NiRb2F5 [#123], AFM, alternating (100) planes by r²SCAN => magnetization M 0.00 μ_B/atom